Simulation summary

Within r²SCAN, beta-SrUO4 is found to have a cell volume per atom of 14.9 Å³/atom.
Within r2SCAN+rVV10, PdGeS3 (space group C2/m, no. 12) is found to have a cell volume per atom of 21.4 Å³/atom.
Li4Dy3ScS8 (space group R-3m, no. 166) was studied in r²SCAN, where its cell volume per atom equals 19.8 Å³/atom.
In2CoSn (space group F-43m) was studied in BEEF-vdW, where its cell volume per atom equals 21.9 Å³/atom.